| Compound | Symmetry | Case | expt. | Method | Result |
|---|---|---|---|---|---|
| Ca1 Hf1 O5 Si1 | No. 2 | - | - | PBE | volume 13.0 Å³/atom |
| potassium tin tribromide (KSnBr3) | No. 62 | - | - | HSEsol | magnetic moment 0.00 μB/atom |
| zinc-blende ZnS | - | +3% uniaxial deformation along [001], cell otherwise fixed | unstrained ZnS (zincblende, F-43m): hole mass = 0.59 m_e (300 K) | LDA | hole mass (harmonic mean over directions) 0.355 m_e; energy relative to the unstrained cell 5.261 meV/atom; uniaxial stress, positive in tension 3.442 GPa |
| KLiTe | P4/nmm | Li vacancy | - | the study of a defect (r²SCAN+rVV10, against HSE06's band edges, with one trapped carrier's self-interaction removed) | defect's formation energy in mid-gap, under the growth that favours it -0.09 eV |